DFT results

* C₁₂H₁₀Cl₂HgN₄ (P1̄): r2SCAN+rVV10 electron effective mass m* 5.40 m0
* CaMg2Pd (Cmcm): the RPA on formation and cohesion (on r2SCAN's orbitals) RPA cohesive energy 2.43 eV per atom, ΔEf^RPA -0.46 eV per atom
* SrGaGe (Imm2): r²SCAN ε2^inter(0.5 eV) 21, ε2^inter(0.75 eV) 21, ε2^inter(1 eV) 14, ε2^inter(1.25 eV) 13, ε2^inter(1.5 eV) 11, ε2^inter(2 eV) 9.2
* NbP₄S₁₀Cl₅ (P1̄): r2SCAN+rVV10 density of states effective mass for electrons 14 m0, 300 K effective density of conduction-band states NC 1.3e+21 per cm³, energy offset of the second conduction band from the first 0.14 eV, hole effective mass mp* 4.7 m0, valence-band density-of-states effective mass 7.4 m0, effective valence band density of states (300 K) 5e+20 per cm³
* BaGaUO₅ (C2/c): r2SCAN+U average partial charge on barium by Bader partitioning 1.63 e, average partial charge on gallium by Bader partitioning 1.92 e, average partial charge on uranium by Bader partitioning 2.86 e, average partial charge on oxygen by Bader partitioning -1.28 e
* Sr₄Sb₂O (I4mm), -1.2% biaxial strain in the (001) plane: HSE calculated VBM–CBM gap 1.57 eV
* La6RuIr2Pd (R3): r²SCAN intraband plasma frequency 2.39 eV, vF,rms 3.80 ×10⁵ m/s, ρλ 34.3 ×10⁻¹⁶ Ω m², min. plasma freq. 2.24 eV, highest plasma frequency ωp in any direction 2.68 eV, resistivity × MFP along the best axis 28.3 ×10⁻¹⁶ Ω m²
* MoTaAlC (P6̄m2): MACE-MPA-0 (machine-learned potential) softest optical mode frequency at q = 0 (negative if unstable) 62.04 1/cm
* Na₃Cd₂AsO₆ (C2/m), Li_Cd center, in the growth that favours it most: r2SCAN with HSE06 band edges (remark: further charges may be stable) E_f(q = +1, EF = E_VBM) 1.43 eV, E_f(q = -1, EF = E_VBM) 2.04 eV
* CoNi₈Rh₄ (C2/m): r²SCAN electric field gradient Vzz at Co 1.60 ×10²¹ V/m², (Vxx − Vyy)/Vzz at the Co site 0.74, size of the Co NMR quadrupolar coupling CQ 16.3 MHz, highest nuclear quadrupole resonance frequency of cobalt 3.29 MHz
* Ag6HgF12 (R-3): r²SCAN Ag 4d partial density of states at the Fermi level per eV per Ag atom 0.77, Hg 5d partial density of states at the Fermi level per eV per Hg atom 0.059, F 2p partial density of states at the Fermi level per eV per F atom 0.19
* Al₃Ge (Pm3̄m): r²SCAN bulk modulus B 81 GPa
* CdZnTe₂ (I4̄2d): r²SCAN lattice contribution to the thermal conductivity at 300 K, maximized over direction (Boltzmann equation, r2SCAN functional) 5.66 W/(m K)
* La₄Ru (I4₁/amd): r²SCAN mass density 6.30 g/cm^3, formation energy ΔEcp relative to the most competing phases -44 meV per atom, energy of cohesion 4.65 eV per atom, DOS at EF 1.03 per eV per atom
* MgZr₂N (R3m): r²SCAN real part ε1 of the complex permittivity for 633 nm light 0.50, imaginary part of the dielectric function at 633 nm 15
* CrSn₂V₃(PO₄)₆ (P1): r2SCAN+U C24 -3.8 GPa, C25 -1.2 GPa, C26 2.5 GPa, C34 -0.9 GPa, C35 1.3 GPa, C36 0.7 GPa
* K₂PtTe₂ (Immm): r2SCAN+rVV10 ΔE_hull 0.0 meV per atom, energy of cohesion 3.53 eV per atom, mass density 5.53 g/cm^3, ΔHf (incl. SOC) -0.908 eV per atom
* dolomite CaMg(CO3)2 (R-3), Pm on Ca's site, in the growth that favours it most: r2SCAN with HSE06 band edges defect formation energy at mid-gap 0.69 eV
* MoPt₂Au₂ (P3̄m1): SevenNet-l3i5 (machine-learned potential) softest optical mode frequency at q = 0 (negative if unstable) 13.11 1/cm
* ScMnGa₂ (Cmcm): r²SCAN volume 16.9 A^3/atom
* La5Ir2Sn (I4/mcm): r²SCAN calculated VBM–CBM gap 0.00 eV
* Hg₁₁Ga₄P₄Cl₁₆ (C2/m): r2SCAN+rVV10 density of states effective mass for electrons 0.55 m0, 300 K effective density of conduction-band states NC 1e+19 per cm³, energy offset of the second conduction band from the first 0.06 eV, hole effective mass mp* 6.1 m0, valence-band density-of-states effective mass 6.1 m0, effective valence band density of states (300 K) 3.8e+20 per cm³
* orthorhombic LaGaO3 (Pnma): r²SCAN heat of formation -2.96 eV per atom
* AgSe (C2/m): HSE calculated VBM–CBM gap 0.00 eV
* amorphous In66Ga24Sn10 oxide: r2SCAN+rVV10 (remark: a learned potential made the glass) harmonic heat capacity at 500 K 0.445 kJ/(kg K), harmonic heat capacity at 600 K 0.458 kJ/(kg K)
* BaMgAgAu (R3m): r²SCAN heat of formation -0.49 eV per atom
* Ba₂SrMoO₆ (Fm3̄m): r²SCAN nearest-neighbour Mo–O distance 1.92 Å, nearest-neighbour Sr–O distance 2.38 Å, nearest-neighbour Ba–O distance 3.05 Å
* Zr2InN (P63/mmc), +1.5% biaxial strain in the (0001) plane, other dimensions held: GGA-PBEsol softest optical mode frequency at q = 0 (negative if unstable) 63.95 1/cm
* CrC (Fm-3m): optB88-vdW density of states within about 0.2 eV of the Fermi energy 0.989 states/eV per atom, average Fermi velocity 2.533 10⁵ m/s, spin polarisation near the Fermi level 52.56 %, largest single-site spin moment (m_max) 1.378 Bohr magnetons
* Rh2CoAl (P3m1), (11-20) surface, 6.7 Å film: HSE calculated VBM–CBM gap 0.00 eV
* Fr₂RbMoF₆ (Fm3̄m): HSE calculated direct band gap 3.76 eV
* NaBS₂ (R3̄c): r²SCAN ΔE_hull 3 meV per atom, energy of cohesion 4.20 eV per atom, mass density 1.99 g/cm^3